- CeNi4B [P6/mmm]: r²SCAN boron electric field gradient (V<sub>zz</sub>) -0.48 ×10²¹ V/m², η<sub>Q</sub>(B) 0.00, magnitude of the B quadrupole coupling constant 0.468 MHz, maximum boron nuclear quadrupole resonance (NQR) frequency 0.234 MHz
- monoclinic MgNaCsTe<sub>2</sub> [C2/m]: r²SCAN+rVV10 E above hull 30 meV/atom, cohesive energy 2.92 eV per atom, theoretical density 3.84 g cm⁻³, formation energy per atom including spin-orbit coupling -1.170 eV per atom